First-principles data

r2SCAN gives defect chalcopyrite CdGa2S4 a hydrostatic bulk modulus of 43.6 GPa.
r2SCAN+rVV10 with HSE06 band edges gives a BiOI/WSi2N4 van der Waals heterostructure (remark: this method failed a lab check: barrier for holes) a hole barrier from the lower sheet into the upper of 1.11 eV.
r2SCAN+rVV10 predicts that Sr3In2P4 [C2/c] has an elastic constant (C11) of 98.1 GPa, an elastic constant (C12) of 24.9 GPa, an elastic constant (C13) of 38.2 GPa, an elastic constant (C22) of 120 GPa, an elastic constant (C23) of 29.1 GPa and an elastic constant (C33) of 71.1 GPa.
rev-vdW-DF2 gives SiTe [Cmc2_1] (-1% biaxial strain in the (010) plane) a lowest optical phonon at the zone centre (negative if imaginary) of 58.79 cm⁻¹.
HSE06 gives the (010) surface of Ba3Ga4O9 [P-1] (ending in O over 2 Ga, from the bulk band edges) a surface electron affinity of 2.11 eV.
r2SCAN+rVV10 gives a-Hf–La–O (29.1 at.% Hf, 5.1 at.% La and 65.8 at.% O) (remark: a learned potential made the glass; this method failed its lab check; its conductivities tend to be low) a Allen-Feldman thermal conductivity (100 K) of 0.419 W/(m K), a Allen-Feldman thermal conductivity (150 K) of 0.571 W/(m K), a Allen-Feldman thermal conductivity (200 K) of 0.685 W/(m K), a Allen-Feldman thermal conductivity (250 K) of 0.768 W/(m K), a Allen-Feldman thermal conductivity (400 K) of 0.900 W/(m K) and a Allen-Feldman thermal conductivity (500 K) of 0.940 W/(m K).
r2SCAN+rVV10 gives Cs3KAu2H6 [P-3m1] a field gradient Vzz (K) of 1.06 ×10²¹ V/m², a field gradient's asymmetry (K) of 0.00, a quadrupole coupling size (K) of 1.54 MHz, a highest NQR line (K) of 0.772 MHz, a field gradient Vzz (H) of 0.92 ×10²¹ V/m² and a field gradient's asymmetry (H) of 0.17.
r2SCAN predicts that Ni7Ge4 [P-6m2] has a bulk modulus of 181 GPa.
r2SCAN gives Ti4SnN2Se [P-6m2] a unscreened plasma energy of free electrons of 4.30 eV, a least unscreened plasma energy over polarisations of 2.69 eV, a lowest plasmon of 16.04 eV, a plasmonic quality −ε1/ε2 at 633 nm of 0.05, a sunlight absorbed by an opaque piece of 43 % and a daylight through a 10 nm film of 29 %.
rVV10 gives C13H10N4Te5 [C2] (-0.75% biaxial strain in the (010) plane) (remark: doubtful) a mean electron effective mass of 3.13 m_e.
r2SCAN gives Ba2Ag3AuIn4 [P-4m2] a plasma frequency of 4.29 eV, a rms Fermi velocity of 5.91 ×10⁵ m/s, a resistivity times mean free path of 16.6 ×10⁻¹⁶ Ω m², a lowest plasma frequency of 2.55 eV, a highest plasma frequency of 4.94 eV and a resistivity times mean free path along best axis of 12.5 ×10⁻¹⁶ Ω m².
r2SCAN+rVV10 gives MnIn2SbSe6 [C2/c] a site moments (Mn) of 4.00 μB.